Calculations on Sr2CaSbBr2Cl [P4/mmm] with r2SCAN (remark: doubtful: the cell and its end members may not have kept one structure) yield an energy of mixing from Sr2CaSbBr3 and Sr2CaSbCl3 in the P4/mmm structure of 1.646 meV/atom.